Computed values

NiAsO₃ [P1] / r²SCAN+U / n(Ni 3d) per atom summed over filled states 8.2 / centroid of the occupied Ni 3d PDOS (E_VBM = 0) -2.91 eV / n(As 4s) per atom summed over filled states 0.9 / centroid of the occupied As 4s PDOS (E_VBM = 0) -8.12 eV / n(As 4p) per atom summed over filled states 1.5 / centroid of the occupied As 4p PDOS (E_VBM = 0) -4.87 eV
Li₄Hg₄In₃ [P2/m] / r²SCAN / n(Hg 5d) per atom summed over filled states 9.9 / normalized first moment of the occupied Hg 5d projected density of states about E_F -7.78 eV / n(In 5s) per atom summed over filled states 1.5 / normalized first moment of the occupied In 5s projected density of states about E_F -5.20 eV / n(In 5p) per atom summed over filled states 2.6 / normalized first moment of the occupied In 5p projected density of states about E_F -2.71 eV
La₂Pd₃AgAs₄ [P4̄m2] / r²SCAN / n(Ag 4d) per atom summed over filled states 9.7 / normalized first moment of the occupied Ag 4d projected density of states about E_F -5.37 eV / n(As 4s) per atom summed over filled states 1.6 / normalized first moment of the occupied As 4s projected density of states about E_F -11.51 eV / n(As 4p) per atom summed over filled states 3.6 / normalized first moment of the occupied As 4p projected density of states about E_F -3.78 eV
Ca₃Pd₇As₄ [C2/m] / r²SCAN / n(Pd 4d) per atom summed over filled states 9.3 / normalized first moment of the occupied Pd 4d projected density of states about E_F -3.18 eV / n(As 4s) per atom summed over filled states 1.7 / normalized first moment of the occupied As 4s projected density of states about E_F -11.70 eV / n(As 4p) per atom summed over filled states 3.9 / normalized first moment of the occupied As 4p projected density of states about E_F -3.84 eV
VWIr3 [P-1] / r²SCAN / n(V 3d) per atom summed over filled states 3.8 / normalized first moment of the occupied V 3d projected density of states about E_F -2.21 eV / n(W 5d) per atom summed over filled states 4.9 / normalized first moment of the occupied W 5d projected density of states about E_F -3.41 eV / n(Ir 5d) per atom summed over filled states 7.9 / normalized first moment of the occupied Ir 5d projected density of states about E_F -3.67 eV
Cs₃Y₃USe₈ [R3̄m] / r²SCAN+rVV10 / n(Cs 5p) per atom summed over filled states 6.0 / centroid of the occupied Cs 5p PDOS (E_VBM = 0) -9.09 eV / n(Y 4d) per atom summed over filled states 1.7 / n(U 6d) per atom summed over filled states 2.3 / n(U 5f) per atom summed over filled states 2.8 / centroid of the occupied U 5f PDOS (E_VBM = 0) -0.84 eV
Ti₄MoFe₃ [P4/mmm] / r²SCAN / n(Ti 3d) per atom summed over filled states 2.9 / normalized first moment of the occupied Ti 3d projected density of states about E_F -2.13 eV / n(Mo 4d) per atom summed over filled states 5.5 / normalized first moment of the occupied Mo 4d projected density of states about E_F -2.04 eV / n(Fe 3d) per atom summed over filled states 7.0 / normalized first moment of the occupied Fe 3d projected density of states about E_F -1.86 eV
Co₃AuSb₁₂ [R3̄] / r²SCAN+rVV10 / n(Co 3d) per atom summed over filled states 8.0 / normalized first moment of the occupied Co 3d projected density of states about E_F -2.22 eV / n(Au 5d) per atom summed over filled states 9.5 / normalized first moment of the occupied Au 5d projected density of states about E_F -6.05 eV / n(Sb 5s) per atom summed over filled states 1.7 / normalized first moment of the occupied Sb 5s projected density of states about E_F -9.81 eV
Au₄GaGe [P4/mmm] / r²SCAN / n(Ge 4s) per atom summed over filled states 1.7 / normalized first moment of the occupied Ge 4s projected density of states about E_F -8.93 eV / n(Ge 4p) per atom summed over filled states 3.0 / normalized first moment of the occupied Ge 4p projected density of states about E_F -4.23 eV
CaIr₂GaSi [P4/nmm] / r²SCAN / n(Si 3p) per atom summed over filled states 2.9 / normalized first moment of the occupied Si 3p projected density of states about E_F -4.43 eV
Ni₇Pt₅ [P1] / r²SCAN / n(Ni 3d) per atom summed over filled states 8.7 / normalized first moment of the occupied Ni 3d projected density of states about E_F -2.19 eV / n(Pt 5d) per atom summed over filled states 9.0 / normalized first moment of the occupied Pt 5d projected density of states about E_F -3.78 eV
LiBaBiSe₃ [P2₁/m] / r²SCAN+rVV10 / n(Ba 5p) per atom summed over filled states 6.0 / centroid of the occupied Ba 5p PDOS (E_VBM = 0) -12.49 eV / n(Bi 6s) per atom summed over filled states 2.0 / centroid of the occupied Bi 6s PDOS (E_VBM = 0) -9.81 eV / n(Bi 6p) per atom summed over filled states 2.3 / n(Se 4p) per atom summed over filled states 5.0
Ba₂CaBi₂CuF₁₄ [C2/c] / r²SCAN+U / n(Cu 3d) per atom summed over filled states 9.1 / centroid of the occupied Cu 3d PDOS (E_VBM = 0) -2.87 eV / n(F 2p) per atom summed over filled states 5.7 / centroid of the occupied F 2p PDOS (E_VBM = 0) -2.51 eV
Ca₈BiSb₅ [I4̄] / r²SCAN+rVV10 / n(Bi 6s) per atom summed over filled states 1.8 / normalized first moment of the occupied Bi 6s projected density of states about E_F -10.06 eV / n(Bi 6p) per atom summed over filled states 4.7 / normalized first moment of the occupied Bi 6p projected density of states about E_F -1.30 eV / n(Sb 5s) per atom summed over filled states 1.8 / normalized first moment of the occupied Sb 5s projected density of states about E_F -8.28 eV
Ti [R-3m] / r²SCAN / n(Ti 3d) per atom summed over filled states 2.9 / normalized first moment of the occupied Ti 3d projected density of states about E_F -1.31 eV
Na₃CeF₇ [Cm] / r²SCAN / n(Ce 5d) per atom summed over filled states 1.2 / centroid of the occupied Ce 5d PDOS (E_VBM = 0) -2.02 eV / n(Ce 4f) per atom summed over filled states 0.8 / centroid of the occupied Ce 4f PDOS (E_VBM = 0) -0.97 eV / n(F 2p) per atom summed over filled states 5.6 / centroid of the occupied F 2p PDOS (E_VBM = 0) -1.03 eV
Ti5Sb3N [P63/mcm] / r²SCAN / n(N 2p) per atom summed over filled states 4.1 / normalized first moment of the occupied N 2p projected density of states about E_F -5.16 eV
NaBaAlF6 [Pna21] / r²SCAN / n(Ba 5p) per atom summed over filled states 5.9 / centroid of the occupied Ba 5p PDOS (E_VBM = 0) -8.20 eV / n(Al 3p) per atom summed over filled states 0.5 / centroid of the occupied Al 3p PDOS (E_VBM = 0) -2.62 eV / n(F 2p) per atom summed over filled states 5.8 / centroid of the occupied F 2p PDOS (E_VBM = 0) -1.30 eV
Ni₃Pt₄Ga₂ [C2/m] / r²SCAN / n(Ga 4p) per atom summed over filled states 2.4 / normalized first moment of the occupied Ga 4p projected density of states about E_F -4.73 eV
La₄SnGeO [Cmcm] / r²SCAN / n(O 2p) per atom summed over filled states 4.7 / normalized first moment of the occupied O 2p projected density of states about E_F -5.25 eV
CaMn₂AsN [Cmcm] / r²SCAN / n(N 2p) per atom summed over filled states 4.6 / centroid of the occupied N 2p PDOS (E_VBM = 0) -3.31 eV
BaPd₃Bi [Imma] / r²SCAN+rVV10 / n(Ba 5p) per atom summed over filled states 6.0 / normalized first moment of the occupied Ba 5p projected density of states about E_F -13.68 eV / n(Pd 4d) per atom summed over filled states 9.5 / normalized first moment of the occupied Pd 4d projected density of states about E_F -2.71 eV / n(Bi 6s) per atom summed over filled states 1.7 / normalized first moment of the occupied Bi 6s projected density of states about E_F -11.62 eV
Tl₃Sc₃TiSe₈ [R3̄m] / r²SCAN+rVV10 / n(Tl 6s) per atom summed over filled states 1.9 / centroid of the occupied Tl 6s PDOS (E_VBM = 0) -5.22 eV / n(Tl 6p) per atom summed over filled states 1.0 / n(Sc 3d) per atom summed over filled states 1.6 / n(Ti 3d) per atom summed over filled states 2.5 / centroid of the occupied Ti 3d PDOS (E_VBM = 0) -3.16 eV
Na₅CuO₂(OH)₂ [Pnma] / r²SCAN / n(Cu 3d) per atom summed over filled states 9.5 / centroid of the occupied Cu 3d PDOS (E_VBM = 0) -1.49 eV / n(O 2p) per atom summed over filled states 5.3 / centroid of the occupied O 2p PDOS (E_VBM = 0) -2.93 eV / n(H 1s) per atom summed over filled states 0.3 / centroid of the occupied H 1s PDOS (E_VBM = 0) -6.40 eV